* Mg2Te3Zn in Cc, zinc vacancy defect: HSE (1−/2−) defect level above the top of the valence band 0.97 eV, (1−/2−) defect level below the bottom of the conduction band 1.96 eV
* beta-Ga2O3 in C2/m, In on Ga's site next to Li on Ga's site: r²SCAN (remark: the host may rearrange around In_Ga–Li_Ga(+1)) (1+/0) defect level above the top of the valence band 0.20 eV
* BeCu2Se4Si in I-42m, aluminum dopant on a silicon site: r²SCAN with HSE06 band edges (0/1−) defect level above the top of the valence band 0.08 eV, (0/1−) defect level below the bottom of the conduction band 1.62 eV
* ordered Ge0.4375Si0.5625 in Pm, germanium vacancy defect, site 1a: 0.63 0 0.63: r²SCAN with HSE06 band edges (1−/2−) defect level above the top of the valence band 0.81 eV, (1−/2−) defect level below the bottom of the conduction band 0.18 eV
* cubic Y2O3 in Ia-3, N on O's site next to a vacancy of O: HSE (remark: N_O–v_O(+6) has rearranged away from the named sites; N_O–v_O(+6) may not be converged; N_O–v_O(+5) may not be converged) (6+/5+) defect level above the top of the valence band 0.35 eV, (6+/5+) defect level below the bottom of the conduction band 5.31 eV
* As4FeSi4 in P1, oxygen dopant on an arsenic site, site 1a: 0.76 0.66 0.57: r²SCAN with HSE06 band edges (1+/0) defect level above the top of the valence band 1.30 eV, (1+/0) defect level below the bottom of the conduction band 0.45 eV, (0/1−) defect level above the top of the valence band 1.34 eV, (0/1−) defect level below the bottom of the conduction band 0.40 eV
* zinc-blende BeSe, arsenic dopant on a selenium site: HSE (remark: further charges may be stable) (0/1−) defect level above the top of the valence band 1.00 eV, (0/1−) defect level below the bottom of the conduction band 2.50 eV
* Cd2ZnSe3 in Imm2, Al on Zn's site: r²SCAN+rVV10 with HSE06 band edges (1+/0) defect level above the top of the valence band 1.69 eV, (1+/0) defect level below the bottom of the conduction band 0.02 eV
* Ag2CdS2Se2Sn in Fmm2, lithium dopant on a cadmium site: HSE (0/1−) defect level above the top of the valence band 0.05 eV, (0/1−) defect level below the bottom of the conduction band 0.86 eV
* AgCuGaInTe4 in I-4, gallium vacancy defect: r²SCAN+rVV10 with HSE06 band edges (remark: further charges may be stable) (0/2−) defect level above the top of the valence band 0.38 eV, (0/2−) defect level below the bottom of the conduction band 0.73 eV, (2−/3−) defect level above the top of the valence band 0.66 eV, (2−/3−) defect level below the bottom of the conduction band 0.44 eV
* PbFCl-type ClNdO, neodymium self-interstitial: r²SCAN with HSE06 band edges (remark: 4f levels left out) (0/1−) defect level above the top of the valence band 5.31 eV, (0/1−) defect level below the bottom of the conduction band 0.75 eV, (1−/2−) defect level above the top of the valence band 5.68 eV, (1−/2−) defect level below the bottom of the conduction band 0.39 eV
* Hf2N2S in P-3m1, F on S's site: HSE (1+/0) defect level above the top of the valence band 1.75 eV, (1+/0) defect level below the bottom of the conduction band 0.01 eV
* zinc-blende InAs in F-43m, Pb on In's site: HSE (1+/0) defect level above the top of the valence band 0.43 eV, (1+/0) defect level below the bottom of the conduction band 0.00 eV
* Cu2SSe3SnZn in P1, nitrogen dopant on a sulfur site: r²SCAN with HSE06 band edges (0/1−) defect level above the top of the valence band 0.03 eV, (0/1−) defect level below the bottom of the conduction band 0.87 eV
* breyite (CaO3Si), oxygen self-interstitial: DD-RSH-CAM (2+/1+) defect level above the top of the valence band 1.90 eV, (2+/1+) defect level below the bottom of the conduction band 6.97 eV, (1+/0) defect level above the top of the valence band 2.72 eV, (1+/0) defect level below the bottom of the conduction band 6.15 eV, (0/1−) defect level above the top of the valence band 4.54 eV, (0/1−) defect level below the bottom of the conduction band 4.33 eV
* LiNbO3-type O3SnZn, tin self-interstitial: DD-RSH-CAM (remark: further charges may be stable) (4+/3+) defect level above the top of the valence band 4.15 eV, (4+/3+) defect level below the bottom of the conduction band 0.22 eV, (3+/2+) defect level above the top of the valence band 4.25 eV, (3+/2+) defect level below the bottom of the conduction band 0.12 eV, (2+/1+) defect level above the top of the valence band 4.32 eV, (2+/1+) defect level below the bottom of the conduction band 0.05 eV
* AgCaSbTe3 in P21/m, strontium dopant on a silver site: HSE (1+/1−) defect level above the top of the valence band 0.95 eV, (1+/1−) defect level below the bottom of the conduction band 0.27 eV
* monoclinic HfO2, yttrium dopant on a hafnium site next to a silicon dopant on a hafnium site: HSE (0/1−) defect level above the top of the valence band 0.98 eV, (0/1−) defect level below the bottom of the conduction band 4.71 eV
* AsCd2Na3O6 in C2/m, arsenic vacancy defect: r²SCAN with HSE06 band edges (1+/0) defect level above the top of the valence band 0.83 eV, (1+/0) defect level below the bottom of the conduction band 2.14 eV, (0/1−) defect level above the top of the valence band 1.48 eV, (0/1−) defect level below the bottom of the conduction band 1.49 eV, (1−/2−) defect level above the top of the valence band 2.03 eV, (1−/2−) defect level below the bottom of the conduction band 0.93 eV
* BeCdSe2 in Pna21, beryllium vacancy defect: HSE (remark: further charges may be stable) (0/2−) defect level above the top of the valence band 1.02 eV, (0/2−) defect level below the bottom of the conduction band 1.80 eV
* F4Sn in I4/mmm, gallium dopant on a tin site: HSE (remark: further charges may be stable) (0/1−) defect level above the top of the valence band 1.32 eV, (0/1−) defect level below the bottom of the conduction band 4.35 eV
* Mg2B2O5 in P-1, C on O's site, site 2i at 0.06 0.86 0.3: HSE (remark: further charges may be stable) (0/1−) defect level above the top of the valence band 3.12 eV, (0/1−) defect level below the bottom of the conduction band 4.05 eV, (1−/2−) defect level above the top of the valence band 5.40 eV, (1−/2−) defect level below the bottom of the conduction band 1.77 eV
* diamond (C), substitutional nitrogen next to substitutional boron: r²SCAN (0/1−) defect level above the top of the valence band 4.09 eV
* ilmenite-type O3TiZn in R-3, oxygen vacancy defect: r²SCAN with HSE06 band edges (remark: further charges may be stable) (2+/0) defect level above the top of the valence band 3.33 eV, (2+/0) defect level below the bottom of the conduction band 1.44 eV